Simulation summary

[r2SCAN shifted to the HSE06 gap] LiCeOS (P4/nmm): refractive index at long wavelengths = 2.04, electronic permittivity = 4.18, refractive index at 589 nm = 2.09, birefringence at long wavelengths = 0.053, birefringence at 589 nm = 0.062, Abbe number = 28
[r2SCAN+rVV10 shifted to the HSE06 gap] C30H26N12S2 (P-1, #2): refractive index at long wavelengths = 1.96, electronic permittivity = 3.84, refractive index at 589 nm = 1.98, birefringence at long wavelengths = 0.572, birefringence at 589 nm = 0.725, onset of direct absorption at 1 per μm = 1.17 eV